Simulation summary

CrOCl [#59]; DFT-r2SCAN; binding energy per atom relative to free atoms 4.54 eV/atom
Ba2GaSe4 [P21/c]; DFT-r2SCAN; binding energy per atom relative to free atoms 4.12 eV/atom